DFT results

Formula; Space group; Method; Result
trigonal Ba3CoSb2O9; P-3m1; r²SCAN+U; mean local plus induced spin moment per Co atom 3 μB
trigonal YPtCrO6; P-31c; r2SCAN meta-GGA; mean local plus induced spin moment per Cr atom 1 μB
monoclinic MnAlCl6; C2; r²SCAN+U+rVV10; mean local plus induced spin moment per Mn atom 4 μB
orthorhombic FrMnFeF6; Imma; r²SCAN+U; "mean local plus induced spin moment per Mn atom 5 μB; mean local plus induced spin moment per Fe atom 5 μB"
trigonal Cs2LaGdO4; P-3m1; r2SCAN meta-GGA; mean local plus induced spin moment per Gd atom 7 μB
Rb2MoOF5; I4mm; r²SCAN+U; mean local plus induced spin moment per Mo atom 1 μB
quadruple perovskite LaCu3Fe4O12; -; r2SCAN meta-GGA; mean local plus induced spin moment per Fe atom 4.68 μB
CuCoBr4; I-4; r²SCAN+U+rVV10; "mean local plus induced spin moment per Cu atom 1 μB; mean local plus induced spin moment per Co atom 3 μB"
monoclinic TlCo(SO4)2; C2/m; r²SCAN+U; mean local plus induced spin moment per Co atom 4 μB
tetragonal BaAgF4; I4/mcm; r2SCAN meta-GGA; mean local plus induced spin moment per Ag atom 1 μB
tetragonal VPdPt2; I4/mmm; r2SCAN meta-GGA; mean local plus induced spin moment per V atom 1.13 μB
orthorhombic FeInGaO4; Imma; r²SCAN+U; mean local plus induced spin moment per Fe atom 4 μB
orthorhombic Rb2KPdO2; Pnnm; r²SCAN+rVV10; mean local plus induced spin moment per Pd atom 1 μB
monoclinic NaHgMnCl6; C2/c; r²SCAN+U+rVV10; mean local plus induced spin moment per Mn atom 4 μB
MnSnO(PO4); P-1; r²SCAN+U; mean local plus induced spin moment per Mn atom 5 μB
cubic ZrCo2Zn; Fm-3m; r2SCAN meta-GGA; mean local plus induced spin moment per Co atom 0.88 μB
monoclinic Cu2MnGeTe2S2; C2; r2SCAN meta-GGA; mean local plus induced spin moment per Mn atom 5 μB
Cs2KFeF6; Fm-3m; r²SCAN+U; mean local plus induced spin moment per Fe atom 5 μB
monoclinic FeTi2O5; C2/c; r²SCAN+U; mean local plus induced spin moment per Fe atom 4 μB
monoclinic Ba3Ti2VO9; C2/m; r²SCAN+U; mean local plus induced spin moment per V atom 1 μB
orthorhombic Ti2Co2In; Immm; r2SCAN meta-GGA; mean local plus induced spin moment per Co atom 0.67 μB
CsKEu2Sb2; P4mm; r²SCAN+U; mean local plus induced spin moment per Eu atom 6.95 μB
cubic Cs2KMoF6; Fm-3m; r²SCAN+U; mean local plus induced spin moment per Mo atom 3 μB
orthorhombic ScMgCo; Cmcm; r2SCAN meta-GGA; mean local plus induced spin moment per Co atom 0.78 μB
cubic CsPdF3; Pm-3m; r2SCAN meta-GGA; mean local plus induced spin moment per Pd atom 1.9 μB
green phase BaEr2CuO5; -; r²SCAN+U; mean local plus induced spin moment per Cu atom 1 μB
CaMoF5; C2/c; r²SCAN+U; mean local plus induced spin moment per Mo atom 3 μB
cubic CaPd3Rh4O12; Im-3; r2SCAN meta-GGA; mean local plus induced spin moment per Rh atom 0.52 μB
rhombohedral Na6IrO6; R-3; r2SCAN meta-GGA; mean local plus induced spin moment per Ir atom 3 μB
tetragonal CrNbF6; I4/mmm; r²SCAN+U; "mean local plus induced spin moment per Cr atom 4 μB; mean local plus induced spin moment per Nb atom 1 μB"
trigonal Cu2ScCrO4; P-3m1; r²SCAN+U; mean local plus induced spin moment per Cr atom 3 μB
tetragonal CaMn2As2; I4/mmm; r2SCAN meta-GGA; mean local plus induced spin moment per Mn atom 4.34 μB